Simulation summary

Ge7STe6 (R-3m) | r2SCAN | formation enthalpy -0.01 eV/atom
Cs4Ba3Bi(CO3)4SeF3 (Pmm2) | rev-vdW-DF2 | formation enthalpy -2.21 eV/atom
Sc5TiAl4 (P4/mmm) | r2SCAN | formation enthalpy -0.37 eV/atom
RbAu3Si (R3m) | SevenNet-0 (machine-learned potential) | formation enthalpy -0.31 eV/atom